First-principles data

formula	space group	theory	remark	result
Sr2CaAl2As4 (strontium calcium aluminum arsenide)	C2/m, #12	r²SCAN with spin–orbit coupling	The undoped crystal's own electrons and holes change the coefficient by 10 μV/K or more up to 10¹⁸ per cm³ at 600 K and up to 10¹⁹ at 900 K, and the second set's often at heavier doping and lower temperature too. Those values, of which some even have their sign reversed, hang on the gap, and on giving electrons and holes the same relaxation time. r2SCAN usually makes a gap too narrow. HSE06 gives these bands a gap of 0.78 eV	σ/τ at zero doping and T = 300 K 5.4e-05 ×10¹⁸ per Ω m s; σ/τ at zero doping and T = 600 K 0.032 ×10¹⁸ per Ω m s; σ/τ at zero doping and T = 900 K 0.35 ×10¹⁸ per Ω m s
InSiSe3	P-31m, #162	HSE06 with spin–orbit coupling	-	σa/τ (undoped, 900 K) 0.00041 ×10¹⁸ per Ω m s; intrinsic c-axis conductivity per unit relaxation time (σc/τ) at T = 900 K 0.00038 ×10¹⁸ per Ω m s
Sr3As4	Fdd2	HSE06 with spin–orbit coupling	-	σa/τ (undoped, 600 K) 0.00016 ×10¹⁸ per Ω m s; σa/τ (undoped, 900 K) 0.011 ×10¹⁸ per Ω m s; σb/τ (undoped, 600 K) 0.00012 ×10¹⁸ per Ω m s; σb/τ (undoped, 900 K) 0.0087 ×10¹⁸ per Ω m s; intrinsic c-axis conductivity per unit relaxation time (σc/τ) at T = 600 K 0.00016 ×10¹⁸ per Ω m s; intrinsic c-axis conductivity per unit relaxation time (σc/τ) at T = 900 K 0.012 ×10¹⁸ per Ω m s
NaBaPdH3	P63/mmc	r²SCAN with spin–orbit coupling	-	σa/τ (undoped, 900 K) 0.00014 ×10¹⁸ per Ω m s; intrinsic c-axis conductivity per unit relaxation time (σc/τ) at T = 900 K 0.00039 ×10¹⁸ per Ω m s
Cs2YbCl4 (cesium ytterbium chloride)	I4/mmm, #139	r²SCAN with spin–orbit coupling	The undoped crystal's own electrons and holes change the coefficient by 10 μV/K or more up to 10¹⁹ per cm³ at 300 K, up to 10²¹ at 600 K and up to 10²¹ at 900 K, and the second set's often at heavier doping and lower temperature too. Those values, of which some even have their sign reversed, hang on the gap, and on giving electrons and holes the same relaxation time. r2SCAN usually makes a gap too narrow; The holes are so heavy that they may hop rather than move in bands, which the calculation assumes	σa/τ (undoped, 300 K) 0.024 ×10¹⁸ per Ω m s; σa/τ (undoped, 600 K) 1.1 ×10¹⁸ per Ω m s; σa/τ (undoped, 900 K) 4.6 ×10¹⁸ per Ω m s; intrinsic c-axis conductivity per unit relaxation time (σc/τ) at T = 600 K 0.98 ×10¹⁸ per Ω m s; intrinsic c-axis conductivity per unit relaxation time (σc/τ) at T = 900 K 3.3 ×10¹⁸ per Ω m s
2H-LiNbS2	-	HSE06 with spin–orbit coupling	-	σ/τ at zero doping and T = 600 K 0.00012 ×10¹⁸ per Ω m s; σ/τ at zero doping and T = 900 K 0.0088 ×10¹⁸ per Ω m s
Ag2CdGeS4	Pmn21	r²SCAN with spin–orbit coupling	The undoped crystal's own electrons and holes change the coefficient by 10 μV/K or more up to 10¹⁸ per cm³ at 900 K, and the second set's often at heavier doping and lower temperature too. Those values hang on the gap, and on giving electrons and holes the same relaxation time. r2SCAN usually makes a gap too narrow. HSE06 gives these bands a gap of 1.75 eV	σ/τ at zero doping and T = 600 K 0.00015 ×10¹⁸ per Ω m s; σ/τ at zero doping and T = 900 K 0.0094 ×10¹⁸ per Ω m s
AgBiOS	P4/nmm, #129	r²SCAN with spin–orbit coupling	The undoped crystal's own electrons and holes change the coefficient by 10 μV/K or more up to 10¹⁸ per cm³ at 600 K and up to 10¹⁹ at 900 K, and the second set's often at heavier doping and lower temperature too. Those values, of which some even have their sign reversed, hang on the gap, and on giving electrons and holes the same relaxation time. r2SCAN usually makes a gap too narrow. HSE06 gives these bands a gap of 1.12 eV	σ/τ at zero doping and T = 600 K 0.0090 ×10¹⁸ per Ω m s; σ/τ at zero doping and T = 900 K 0.15 ×10¹⁸ per Ω m s